First-principles data

Formula  Space group  System  Theory  Result  expt.
rhombohedral Na₆CoCl₈ (sodium cobalt chloride)  R3̄m, #166  -  r²SCAN+U  E_form -1.88 eV per atom  -
monoclinic LiNb₃O₈ (lithium niobium oxide)  P2₁/c, #14  -  GGA-PBEsol  static dielectric constant ε_0 35.6  static permittivity 34
Sc2Se3  P21/m  -  r²SCAN+rVV10  elastic modulus c46 7.4 GPa  -
orthorhombic Sr-Zn-In compound Sr₃ZnIn₂  Cmmm, #65  -  r²SCAN  Sr–Zn nearest-neighbor distance 3.38 Å; Sr–In nearest-neighbor distance 3.48 Å  -
orthorhombic YCuZrS₄ (yttrium copper zirconium sulfide)  Imma, #74  (110) surface  r²SCAN  specific surface energy 0.53 J/m^2  -
orthorhombic Ir₂CuB (iridium copper boride)  Cmcm, #63  -  r²SCAN  computed E_gap 0.00 eV  -
monoclinic SrAlRuO₅ (strontium aluminum ruthenium oxide)  C2/c, #15  -  r²SCAN  crystallographic density D_x 4.86 g/cm3; ΔE vs. competing phases 32 meV/atom; atomisation energy per atom 5.61 eV per atom  -
cubic Zr-Al compound Zr₃Al  Pm3̄n, #223  -  r²SCAN  crystallographic density D_x 5.86 g/cm3; ΔE vs. competing phases 53 meV/atom; atomisation energy per atom 5.42 eV per atom; total DOS at the Fermi energy 0.92 per eV per atom  Zr3Al (Pm-3m): density 5.971 g/cm³ (X-ray density)